First-principles data

We ran r2SCAN on CuHgBeGaTe₄ (I4̄) and found that its theoretical min. direct gap is 0.64 eV. When a (100) slab of Cr₂As (P4/nmm) (5.2 Å thick film) is calculated with PBEsol+SOC (remark: doubtful), the magnetization M is 1.3 μB/atom. We ran r2SCAN on Sr₂Pd₄In₃Sn (P4̄m2) and found that its bulk resistivity times mean free path along the axis where the product is largest is 30.3 ×10⁻¹⁶ Ω m². We ran r2SCAN on Sr₂Zn₂AsP₂ (C2/m) and found that its shear modulus μ is 40.8 GPa, its modulus of elasticity is 99.6 GPa, its lateral contraction ratio ν is 0.22, its ρ is 4.64 g/cc, its K is 59.1 GPa and its universal anisotropy factor AU is 0.15. We ran mBEEF on the (11-20) surface of BaAg2 (P6/mmm) (9.6 Å film) (remark: doubtful) and found that its electronic DOS in a window of about ±0.2 eV centered on the Fermi energy is 0.448 states/eV per atom. When a cubic InP(100)/tetragonal Cu₂ZnSnSe₄(100) stack is calculated with r²SCAN+rVV10 with HSE06 band edges, the hole barrier from InP into Cu₂ZnSnSe₄ is -0.454 eV and the electron barrier from Cu₂ZnSnSe₄ into InP is 0.165 eV. When a (011̄2) slab of MgRh₂SnO₆ (R3) (2 O termination above MgSn and, on the other side, 2 O termination above 2 Rh) is calculated with r2SCAN, the γ_avg is 1.57 J m⁻² and the mean direction-averaged surface stress (tensile positive) is 0.5 N/m. When V₂PdN (P6₃/mmc) is calculated with r2SCAN, the shear modulus μ is 104 GPa and the modulus of elasticity is 272 GPa. We ran r²SCAN+U+rVV10 on Cs₃Mo₂Cl₉ (P6₃/mmc) and found that its theoretical min. direct gap is 3.63 eV. We ran r2SCAN on ordered Ga₀.₅Al₀.₅N (P3m1) and found that its theoretical min. direct gap is 3.39 eV. We ran r2SCAN on SrPdSc2O6 (P21/c) and found that its magnetization M is 0.0 μB/atom. When Ca₄PdZn₃ (Pmm2) is calculated with r2SCAN, the hyperbolic window width is 0.00 eV and the mean imaginary dielectric constant ε₂ due to interband transitions at wavelengths of 800 to 2500 nm is 32. When Sc4AsTe3 (Cmmm) is calculated with r2SCAN, the ε2 at 0.5 eV excluding the intraband (Drude) term is 21, the ε2 at 0.75 eV excluding the intraband (Drude) term is 17, the ε2 at 1 eV excluding the intraband (Drude) term is 17, the ε2 at 1.25 eV excluding the intraband (Drude) term is 10, the ε2 at 1.5 eV excluding the intraband (Drude) term is 6.7 and the ε2 at 2 eV excluding the intraband (Drude) term is 6.1. We ran r2SCAN on CaAgBiF₆ (P4₂nm) and found that its energy above hull (E_hull) is 88 meV per atom, its energy of cohesion is 4.14 eV atom⁻¹, its ρ is 5.03 g/cc and its DFT+SOC formation energy is -2.684 eV atom⁻¹. When P-4m2 AlGaAs2(112) [zincblende (110)] on I-42d CuAlSe2(110), fit 2 is calculated with r²SCAN+rVV10 (remark: not checked against measurements), the hole barrier from AlGaAs₂ into CuAlSe₂ is 0.02 eV and the electron barrier from CuAlSe₂ into AlGaAs₂ is -0.13 eV. We ran r²SCAN+rVV10 on Pb2Bi2Te5 (P-3m1) (at 300 K) and found that its heat-carrier mean free path (median) is 17 nm, its v_median of heat-carrying phonons is 0.99 km s⁻¹ and its median phonon lifetime (heat-carrying modes) is 17 ps.